Simulation summary

We ran r2SCAN+rVV10 on monoclinic Na3GdCl6 (space group P21/c, #14) and found that its volume of the unit cell (20 atoms) is 492.4 Å³. When triclinic V2O5 (space group P1, #1) is calculated with r2SCAN, the volume of the unit cell (Z = 6) is 538.9 Å³. We ran AM05 on NaCl-type InTe and found that its volume of the unit cell is 238.0 Å³, its number of formula units Z is 4 and its volume per atom is 29.75 Å³. When orthorhombic TaNb5Mo6 (space group Immm, #71) is calculated with r2SCAN, the volume of the unit cell is 399.9 Å³ and the number of atoms in the cell is 24. When orthorhombic AuRhF4 (space group Cmmm, #65) is calculated with r2SCAN+D3(BJ)-ATM, the volume of the unit cell is 183.4 Å³ and the number of atoms in the cell is 12. We ran r2SCAN+rVV10 on Bi8Te3 (space group R-3m) and found that its volume of the unit cell (hexagonal axes, 33 atoms) is 1157 Å³. We ran r2SCAN on hexagonal LaNi3Zn2 (space group P6/mmm, #191) and found that its volume of the unit cell is 91.38 Å³ and its number of atoms in the cell is 6. When monoclinic Cl2O4 (space group P21, #4) is calculated with r2SCAN+D4, the volume of the unit cell is 207.7 Å³ and the number of formula units Z is 2. We ran PET-OMAD-S (machine-learned potential) on hexagonal TiNbAlC (space group P-6m2, #187) and found that its volume of the unit cell (Z = 2) is 111.4 Å³. When trigonal SrGaSb (space group P3m1, #156) is calculated with r2SCAN, the volume of the unit cell is 88.84 Å³, the number of formula units Z is 1 and the volume per atom is 29.61 Å³. We ran r2SCAN+rVV10 on K3GdAs2S8 (space group C2/c) and found that its volume of the unit cell is 1502 Å³, its number of formula units Z is 4 and its volume per atom is 26.82 Å³. We ran rVV10 on bcc Ar (space group Im-3m) (remark: doubtful: two programs disagree under rVV10) and found that its volume of the unit cell is 70.62 Å³ and its number of atoms in the cell is 2. We ran r2SCAN on monoclinic Sc4Zr2Ga3N3 (space group C2/c, #15) and found that its volume of the unit cell is 761.8 Å³ and its number of atoms in the cell is 48. We ran MACE-MPA-0 (machine-learned potential) on tetragonal MgTiN2 (space group I-42d, #122) and found that its volume of the unit cell is 204.3 Å³ and its number of formula units Z is 4. We ran PBEsol on tetragonal MgGa2SiP4 (space group I-42m, #121) and found that its volume of the unit cell is 327.3 Å³, its number of atoms in the cell is 16 and its volume per atom is 20.46 Å³. We ran r2SCAN+rVV10 on trigonal Mo4S3SeTe4 (space group P3m1, #156) and found that its volume of the unit cell is 263.0 Å³ and its number of atoms in the cell is 12. When tetragonal Fe3PdNi12 (space group P4/mmm, #123) is calculated with r2SCAN+rVV10, the volume of the unit cell is 175.0 Å³ and the number of atoms in the cell is 16. We ran r2SCAN on orthorhombic In2AgSb (space group Amm2, #38) and found that its volume of the unit cell (8 atoms) is 228.6 Å³. We ran r2SCAN on rhombohedral TiWMoB6 (space group R3m, #160) and found that its volume of the unit cell (hexagonal axes) is 240.3 Å³ and its number of atoms in the cell is 27. We ran r2SCAN on orthorhombic CdSeS (space group Pca21, #29) and found that its volume of the unit cell is 276.1 Å³ and its number of atoms in the cell is 12. We ran r2SCAN+U+rVV10 on triclinic Cs2W2O7 (space group P-1, #2) and found that its volume of the unit cell (Z = 1) is 185.5 Å³ and its volume per atom is 16.86 Å³. When monoclinic K3RbAg2Sb2 (space group Pm, #6) is calculated with r2SCAN, the volume of the unit cell is 281.9 Å³ and the number of formula units Z is 1. We ran r2SCAN+rVV10 on Li2BiAuSe3 (space group Cc) and found that its volume of the unit cell (28 atoms) is 650.4 Å³. When monoclinic Al4N3As (space group Cm, #8) is calculated with PBEsol, the volume of the unit cell (16 atoms) is 208.4 Å³ and the volume per atom is 13.03 Å³. We ran PBEsol on rhombohedral TiNbC (space group R3m, #160) and found that its volume of the unit cell (hexagonal axes, Z = 3) is 120.1 Å³. When tetragonal LaAuZn2Sn (space group I4mm, #107) is calculated with AM05, the volume of the unit cell is 215.0 Å³ and the number of formula units Z is 2. We ran r2SCAN+rVV10 on Rh5CuIn6 (space group Pmmn) and found that its volume of the unit cell is 391.7 Å³ and its number of formula units Z is 2. We ran r2SCAN on triclinic Na2Sb2TeSe3 (space group P1, #1) and found that its volume of the unit cell (8 atoms) is 231.7 Å³. We ran PBEsol+D3(BJ) on monoclinic CdAlS2Cl (space group P2/m, #10) and found that its volume of the unit cell (Z = 1) is 106.9 Å³. We ran PBE on triclinic Ba3P4O13 (space group P-1, #2) and found that its volume of the unit cell (Z = 1) is 337.8 Å³. We ran r2SCAN on tetragonal LaInO (space group P4/nmm, #129) and found that its volume of the unit cell is 143.0 Å³, its number of formula units Z is 2 and its volume per atom is 23.83 Å³. When TaSiC2 (space group P3m1) is calculated with PBEsol, the volume of the unit cell is 97.36 Å³ and the number of atoms in the cell is 8.